r²SCAN gives YbRhAs (#189) a magnetic moment of 0.00 μB/formula unit.

r2SCAN+U predicts that Sr3CuO4F (#127) has a magnetic moment per formula unit of 0.00 μB.

r2SCAN+rVV10 predicts that HfGeAs2 (#36) has a total spin moment per formula unit of 0.00 μB.

r²SCAN gives HfZr3Mn8 (#160) a magnetic moment of 4.69 μB per formula unit.